Calculated properties

## rhombohedral sodium hexafluoroarsenate in R-3, #148
GGA-PBEsol results
remark: doubtful
unit cell volume (hexagonal axes): 342.2 Å³
number of atoms in the cell: 24

## Na2HgTe2 in I4/mmm
r2SCAN+D3(BJ) results
unit cell volume (10 atoms): 354.5 Å³

## aluminium phosphate in I-4, #82
GGA-PBEsol results
unit cell volume (12 atoms): 187.9 Å³

## GaRbTe2 in P63/mmc, #194
MACE-MPA-0 (machine-learned potential) results
unit cell volume: 262.5 Å³
number of atoms in the cell: 8
volume per atom: 32.81 Å³

## SnInAg2Y2 in P3m1, #156
r2SCAN+rVV10 results
unit cell volume (6 atoms): 141.3 Å³

## GaAlNa2Se4 in I-42m, #121
r²SCAN results
unit cell volume (16 atoms): 370.2 Å³

## L10 PtPd
MACE-MPA-0 (machine-learned potential) results
unit cell volume: 30.88 Å³
number of formula units Z: 1

## Ge3Si5 in Cmm2, #35
GFN1-xTB (tight binding) results
unit cell volume: 365.1 Å³
number of formula units Z: 2